DFT results

compound; space group; case; method; vacuum work function [eV]
Sc5Sn3Si; P63/mcm; (10-11) surface, ending in Sn over Sc; r2SCAN meta-GGA; 3.68